According to r2SCAN+SOC, BaCdCu2P2 (P-3m1) has an electronic density of states near the Fermi level (within about 0.2 eV) of 0.109 states/eV per atom.